Simulation summary

Ti3FeCoIr (I4/mmm) | r2SCAN+rVV10 (remark: doubtful: it includes the strain energy of another functional's geometry) | energy of mixing from Ti3FeIr2 and Ti3FeCo2 in the P4/mmm structure: -57.62 meV/atom